HSE06 run on Zn4MnS5 (#8), (11-4) facet, terminated by Zn4MnS5 over Zn4MnS5, from the bulk band edges finished: surface electron affinity = 3.33 eV
r2SCAN with HSE06 band edges run on DyBi2O4I (#123), zirconium replacing dysprosium (ZrDy) (remark: 4f levels left out) finished: transition level ε(+1/0) measured from the VBM = 2.17 eV, transition level ε(+1/0) measured down from the CBM = 0.00 eV